compound	space group	theory	result
WMoRu6	P-6m2	HSE06	unit cell volume (8 atoms) 110.0 Å³
Cl₆Mn₂Sn	P3̄1m	r2SCAN+U+rVV10	unit cell volume 223.6 Å³; number of formula units Z 1
Cu₄PdSr	P6̄m2	PBEsol	unit cell volume (Z = 1) 95.54 Å³
MgNbPt2	P4/mmm	PET-OMat-S (machine-learned potential)	unit cell volume (Z = 1) 64.68 Å³
CoCu₂Pt	I4/mmm	PBEsol	unit cell volume 98.17 Å³; number of formula units Z 2; volume per atom 12.27 Å³
D022 Pt₃Ta	-	LDA	unit cell volume (Z = 2) 120.3 Å³; volume per atom 15.04 Å³
Na₂CN₂ (sodium carbodiimide)	C2/m	r2SCAN	unit cell volume (10 atoms) 127.8 Å³
Br₂Cs₂HfI₄	C2/m	PET-OMat-S (machine-learned potential)	unit cell volume (Z = 2) 824.1 Å³; volume per atom 45.79 Å³
CrAs	Pnma	HSEsol	unit cell volume 131.4 Å³; number of atoms in the cell 8
Ag₇F₄₈K₂₄Ti	P1̄	r2SCAN	unit cell volume (80 atoms) 1324 Å³; volume per atom 16.55 Å³
Cs₃AlF₆ (caesium hexafluoroaluminate)	R3̄c	r2SCAN	unit cell volume (hexagonal axes) 1292 Å³; number of formula units Z 6
Al₂In₅N₇	R3̄m	PBE	unit cell volume (hexagonal axes, Z = 3) 492.1 Å³